DFT results

When Li$_3$Fe$_2$CrO$_6$ (C2/m) is calculated with r²SCAN+U, the density is 4.31 g/cm^3 and the E$_{hull}$ (compound itself excluded from the hull) is 17 meV per atom. We ran RPBE on ZnAl2 (Pnma) (compare: mixture) and found that its GGA-RPBE energy gap is 0.00 eV. We ran r2SCAN on BaAg$_2$TiSe$_4$ (P2) and found that its calculated minimum direct band gap is 1.65 eV. We ran r2SCAN on OsPS (P2$_1$/c) and found that its volume per atom is 15 A^3/atom.